Formula	Symmetry	Functional	Result
RhRu5	No. 187	DFT-PBEsol	unit cell volume (6 atoms) 80.10 Å³
CuHoO3	No. 62	r2SCAN+U	volume of the conventional unit cell (Z = 8) 482.4 Å³
SnHf4GeSi2O16	No. 115	MACE-MPA-0 (machine-learned potential)	cell volume (24 atoms) 285.0 Å³; volume per atom 11.88 Å³
Al2C	No. 164	rVV10	cell volume V 37.44 Å³; number of formula units Z 1
LaHBr2	No. 160	HSE06+D3	unit cell volume (hexagonal axes, Z = 3) 312.3 Å³
Cs2TeS2	Cmc21	DFT-HSE06	unit-cell volume (20 atoms) 759.6 Å³
SiGe	No. 187	PET-OMat-S (machine-learned potential)	unit cell volume 87.84 Å³; number of formula units Z 2
AuMg2	No. 62	DFT-PBE	volume of the conventional unit cell 233.8 Å³; number of formula units Z 4; volume per atom 19.48 Å³
InAlP2	Cm	DFT-PBEsol	unit cell volume 546.0 Å³; number of atoms in the cell 24; volume per atom 22.75 Å³
AsPV2O8	No. 38	SevenNet-0 (machine-learned potential)	volume of the unit cell (Z = 2) 284.5 Å³
cubic Laves phase Ir2La	-	MACE-MPA-0 (a learned potential that was trained on PBE), at its own relaxed structure and not DFT's	unit cell volume (24 atoms) 465.8 Å³
AlTi5	No. 65	DFT-HSE06	cell volume V 201.5 Å³; number of atoms in the cell 12
KScS2	P-3m1	DFT (LDA)	conventional cell volume 86.57 Å³; number of atoms in the cell 4
NiEuGe3	No. 107	DFT-PBEsol	unit-cell volume (10 atoms) 178.6 Å³; volume per atom 17.86 Å³
Co5MnGe2	No. 123	DFT-r2SCAN	cell volume V (8 atoms) 91.84 Å³
NbRb2SCl5	No. 8	r2SCANh	unit-cell volume (18 atoms) 507.1 Å³